First-principles data

[HSE06 hybrid DFT] glassy Si–N–O (36.4 at.% Si, 18.2 at.% N and 45.5 at.% O), oxygen antisite on the nitrogen site (remark: this method missed its lab check in oxides; a learned potential made the glass; HSE06 spreads holes too much in silica; often inside a band): standard deviation over sites of the vertical charge transition level above the VBM, charge 0 to -1 = 0.50 eV
[HSE06 hybrid DFT] glassy Hf–Si–O (16.7 at.% Hf, 16.7 at.% Si and 66.7 at.% O), hydrogen dopant on an oxygen site (remark: this method missed its lab check; a learned potential made the glass): standard deviation over sites of the vertical charge transition level above the VBM, charge 0 to +1 = 1.04 eV, standard deviation over sites of the vertical charge transition level above the VBM, charge 0 to -1 = 0.22 eV, standard deviation over sites of the vertical charge transition level above the VBM, charge -1 to 0 = 0.96 eV